Computed values

rock-salt LaN; PET-OMat-S (machine-learned potential); unit cell volume 149.5 Å³; number of formula units Z 4; volume per atom 18.69 Å³
Br8ReTc (No. 7); r2SCAN+rVV10; cell volume V (Z = 2) 566.8 Å³; volume per atom 28.34 Å³
Ti2VC3 (I4/mmm); DFT (r2SCAN); unit cell volume 116.3 Å³; number of formula units Z 2
GaAsS4 (I-4); r2SCAN+D4; volume of the unit cell 280.8 Å³; number of formula units Z 2
CoPtGe2Si2 (R-3m); DFT (r2SCAN); volume of the conventional unit cell (hexagonal axes, Z = 3) 273.3 Å³
O3RaSi (No. 19); DFT (r2SCAN); cell volume V 341.4 Å³; number of atoms in the cell 20
Tm2SiI2 (R-3m); optB86b-vdW; unit-cell volume (hexagonal axes, 15 atoms) 461.6 Å³
Nb4VMn5 (P4/mmm); PET-OMat-S (machine-learned potential); unit cell volume 139.9 Å³; number of formula units Z 1; volume per atom 13.99 Å³
GaInSb2 (No. 156); LAK; volume of the unit cell 273.6 Å³; number of formula units Z 2
NbTe6Ti2 (No. 12); BEEF-vdW; unit cell volume 524.6 Å³; number of formula units Z 2
AsAuCu2S4 (No. 111); DFT (PBE); volume of the unit cell 161.5 Å³; number of formula units Z 1
AlGdO3 (No. 167); PBEsol+U+D4; unit-cell volume (hexagonal axes) 304.0 Å³; number of formula units Z 6; volume per atom 10.13 Å³
O6Ru2Sr (No. 162); DFT (r2SCAN); volume of the conventional unit cell 122.3 Å³; number of atoms in the cell 9
rock-salt SSc (No. 225); PW91; unit cell volume (8 atoms) 142.4 Å³; volume per atom 17.81 Å³
fcc Ni; DFT (PBEsol); cell volume (4 atoms) 41.70 Å³; volume per atom 10.43 Å³
Ni9Si2Zn (No. 123); DFT (PBEsol); unit cell volume 126.5 Å³; number of formula units Z 1
Ca2S4Sn (No. 55); DFT (r2SCAN); cell volume (Z = 2) 320.1 Å³; volume per atom 22.86 Å³
In4P2Rb (No. 139); DFT (PBEsol); cell volume 433.2 Å³; number of formula units Z 2; volume per atom 30.94 Å³
C3H6LiO7P (P-1); r2SCAN+rVV10; unit cell volume 329.8 Å³; number of formula units Z 2; volume per atom 9.160 Å³
Fe2Ni (No. 227); MACE-MPA-0 (machine-learned potential); unit cell volume 283.4 Å³; number of atoms in the cell 24
Bi3Sb (No. 8); MACE-MPA-0 (machine-learned potential); unit-cell volume 287.3 Å³; number of atoms in the cell 8
Al2Se3 (No. 14); r2SCAN+rVV10; cell volume (Z = 8) 1046 Å³; volume per atom 26.14 Å³
AlGa2N2P (No. 156); vdW-DF-cx; unit-cell volume 82.91 Å³; number of formula units Z 1
AlIn2La8 (No. 12); DFT (r2SCAN); unit cell volume (22 atoms) 728.9 Å³; volume per atom 33.13 Å³